formula & symmetry & system & method & result \\
\hline
monoclinic Bi$_{2}$SCl$_{4}$ & P2$_{1}$/m, no. 11 & neutral vacant bismuth site (VBi) & r2SCAN+rVV10 & vacancy-induced change in total magnetic moment 1 μ_B \\
tetragonal Sr$_{4}$SbPO & I4mm, no. 107 & - & r2SCAN+rVV10 & lattice vibrational free energy at 50 K 27 meV per atom; lattice vibrational free energy at 100 K 22 meV per atom; lattice vibrational free energy at 200 K -2 meV per atom; lattice vibrational free energy at 298 K -36 meV per atom; lattice vibrational free energy at 600 K -184 meV per atom; lattice vibrational free energy at 1000 K -441 meV per atom \\
tetragonal AlNi$_{4}$Fe$_{3}$ & I4/mmm, no. 139 & - & r2SCAN & DOS(E$_{F}$) 0.47 per eV per atom \\
LiMnFeO4 & Imma & - & r2SCAN+U & magnetic polarization J 0.33 T \\
tetragonal TiSrO$_{3}$ & I4/mcm, no. 140 & electrons & HSE06 with spin–orbit coupling & 900 K Seebeck coefficient when doped to 1e+18 carriers per cubic centimeter -751 μV K⁻¹; 900 K Seebeck coefficient when doped to 1e+19 carriers per cubic centimeter -553 μV K⁻¹; 900 K Seebeck coefficient when doped to 1e+20 carriers per cubic centimeter -356 μV K⁻¹; 900 K Seebeck coefficient when doped to 1e+21 carriers per cubic centimeter -169 μV K⁻¹ \\
monoclinic InScCsTe$_{3}$ & P2$_{1}$/m, no. 11 & - & r2SCAN+rVV10 & DOS(E$_{F}$) 0.31 per eV per atom \\
Mg4RhPtSn2 & P-6m2 & - & r2SCAN & bulk modulus 92 GPa \\
monoclinic Sr$_{5}$BaSSe$_{3}$Te$_{2}$ & Cm, no. 8 & - & r2SCAN & lowest Γ-point phonon frequency excluding acoustic modes (imaginary reported as negative) 51.14 1/cm \\